compound  symmetry  method  result
Au2 Ca1 Pt1  P4/mmm, #123  r2SCAN  avg. Bader charge (Ca) 1.39 e; avg. Bader charge (Pt) -0.56 e; avg. Bader charge (Au) -0.41 e
As12 Ba1 Rh4  Im-3, #204  r2SCAN  avg. Bader charge (Ba) 1.32 e; avg. Bader charge (Rh) -0.18 e; avg. Bader charge (As) -0.05 e
Bi1 Ti8  I4/mmm, #139  r2SCAN  avg. Bader charge (Ti) 0.21 e; avg. Bader charge (Bi) -1.49 e
Al1 In4 Mg3  I4/mmm, #139  r2SCAN  avg. Bader charge (Mg) 1.44 e; avg. Bader charge (In) -1.05 e; avg. Bader charge (Al) -0.12 e
Ni1 Pd3 Pt12  P4/mmm, #123  r2SCAN  avg. Bader charge (Ni) 0.58 e; avg. Bader charge (Pd) 0.19 e; avg. Bader charge (Pt) -0.10 e
Co1 O6 Sn1 Sr2  P4/mmm, #123  r2SCAN+U  avg. Bader charge (Sr) 1.64 e; avg. Bader charge (Co) 1.76 e; avg. Bader charge (Sn) 2.64 e; avg. Bader charge (O) -1.28 e
C12H9BrN2  P-1, #2  r2SCAN+rVV10  avg. Bader charge (C) 0.17 e; avg. Bader charge (H) 0.15 e; avg. Bader charge (N) -1.32 e; avg. Bader charge (Br) -0.74 e
MgCo6Ga6  Immm  r2SCAN  avg. Bader charge (Mg) 1.65 e; avg. Bader charge (Co) -0.24 e; avg. Bader charge (Ga) -0.04 e